Computed values

We ran DFT-PBEsol on Ti2SiGe [P21/m] and found that its unit cell volume is 240.8 Å³ and its number of formula units Z is 4. When LiGdAg2 [P4/mmm] is calculated with LAK, the unit cell volume is 94.74 Å³, the number of formula units Z is 1 and the volume per atom is 23.68 Å³. When TiTa4Mo [P-1] is calculated with hybrid DFT (HSE06), the unit cell volume (6 atoms) is 104.8 Å³ and the volume per atom is 17.47 Å³. We ran PET-OMat-S (machine-learned potential) on Mg2Cd2SeTe3 [Amm2] and found that its unit cell volume is 536.9 Å³ and its number of formula units Z is 2. When SrSc7As4S4 [Cmmm] is calculated with DFT (r2SCAN), the unit cell volume (Z = 2) is 646.7 Å³ and the volume per atom is 20.21 Å³. When Mg2CdIr9 [Imm2] is calculated with hybrid DFT (HSE06), the unit cell volume is 346.8 Å³, the number of formula units Z is 2 and the volume per atom is 14.45 Å³. When GaBP2 [P3m1] is calculated with DFT (r2SCAN), the unit cell volume is 126.2 Å³, the number of formula units Z is 2 and the volume per atom is 15.77 Å³. When ScZnTl [P63/mmc] is calculated with DFT-PBE, the unit cell volume is 125.7 Å³ and the number of formula units Z is 2. When CoTiSb2O6 [I-42d] is calculated with r2SCAN+U, the unit cell volume is 1242 Å³ and the number of formula units Z is 8. When SiCl2F3I [Cmce] is calculated with SevenNet-l3i5+D3(BJ) (machine-learned potential) (remark: doubtful: it relaxed to a cell whose proportions differ from the given one's by over 8%), the unit cell volume (56 atoms) is 1288 Å³. We ran DFT-PBE on TaVO5 [I4mm] and found that its unit cell volume (14 atoms) is 243.2 Å³. We ran DFT (r2SCAN) on NbPt3Si [P-4m2] and found that its unit cell volume is 161.1 Å³, its number of formula units Z is 2 and its volume per atom is 16.11 Å³. We ran r2SCAN+rVV10 on Pr12C6I17 [C2/c] and found that its unit cell volume (Z = 4) is 4781 Å³ and its volume per atom is 34.15 Å³. We ran DFT-PBEsol on CaPt2Cd [Fm-3m] and found that its unit cell volume (16 atoms) is 292.8 Å³ and its volume per atom is 18.30 Å³. When HfZr3Ti2Ni2 [I4mm] is calculated with PET-OMat-S (machine-learned potential), the unit cell volume is 289.0 Å³ and the number of atoms in the cell is 16. When CuInPb2 [P4/nmm] is calculated with DFT (r2SCAN), the unit cell volume is 199.8 Å³ and the number of formula units Z is 2.